Computed values

crystal; theory; remark; result
β-Al1.25In0.5Ga0.25O3–β-Al0.75In0.25GaO3 heterointerface on a (001) β-Al0.75In0.25GaO3 substrate; a dielectric-dependent hybrid + spin-orbit coupling; this method failed a lab check: barrier for holes; hole barrier from the first layer into the second -0.071 eV
AlAs0.5625P0.25Sb0.1875/Ge on Ge(110); HSE06 + spin-orbit coupling; -; "hole barrier from the first layer into the second -0.945 eV; theoretical first layer's gap 1.558 eV; theoretical second layer's gap 0.716 eV"
YScO3–BiAl0.75Y0.25O3 heterointerface on a (001) SrTiO3 substrate; a dielectric-dependent hybrid + spin-orbit coupling; -; "hole barrier from the first layer into the second -0.907 eV; theoretical first layer's gap 6.835 eV; theoretical second layer's gap 3.207 eV"
β-Al0.75Ga1.25O3–β-Al1.5Ga0.5O3 heterointerface on a (001) β-Al0.75Ga1.25O3 substrate; a dielectric-dependent hybrid + spin-orbit coupling; this method failed a lab check: barrier for holes; hole barrier from the first layer into the second 0.225 eV
β-AlGaO3–β-Al0.75Ga1.25O3 heterointerface on a (001) β-Ga2O3 substrate; a dielectric-dependent hybrid + spin-orbit coupling; this method failed a lab check: barrier for holes; hole barrier from the first layer into the second -0.069 eV
In0.5Al0.3125Ga0.1875P/GaAs on GaAs(110); HSE06 + spin-orbit coupling; -; "hole barrier from the first layer into the second -0.638 eV; theoretical first layer's gap 2.174 eV; theoretical second layer's gap 1.304 eV"
ZnO/Mg0.375Zn0.625O on Mg0.375Zn0.625O(10−10); HSE06 + spin-orbit coupling; this method failed a lab check: barrier for holes; hole barrier from the first layer into the second 0.359 eV
LaGa0.75In0.25O3–PbHf0.75Ti0.25O3 heterointerface on a (001) GdScO3 substrate; a dielectric-dependent hybrid + spin-orbit coupling; -; "hole barrier from the first layer into the second -0.842 eV; theoretical first layer's gap 5.513 eV; theoretical second layer's gap 2.888 eV"
LaAl0.25Y0.75O3–PbHfO3 heterointerface on a (001) LaInO3 substrate; a dielectric-dependent hybrid + spin-orbit coupling; -; "hole barrier from the first layer into the second -0.316 eV; theoretical first layer's gap 6.583 eV; theoretical second layer's gap 3.333 eV"
BaZr0.75Ge0.25O3–PbHf0.75Ge0.25O3 heterointerface on a (001) PbHf0.75Ge0.25O3 substrate; a dielectric-dependent hybrid + spin-orbit coupling; -; "hole barrier from the first layer into the second -1.13 eV; theoretical first layer's gap 5.53 eV; theoretical second layer's gap 3.19 eV"
β-In0.25Ga1.75O3/β-Ga2O3 on β-Al0.75In0.5Ga0.75O3(001); a dielectric-dependent hybrid + spin-orbit coupling; this method failed a lab check: barrier for holes; hole barrier from the first layer into the second -0.0464 eV
Al0.875Ga0.125As0.5625P0.4375/Ge on GaAs(110); HSE06 + spin-orbit coupling; -; "hole barrier from the first layer into the second -1.317 eV; theoretical first layer's gap 1.983 eV; theoretical second layer's gap 0.711 eV"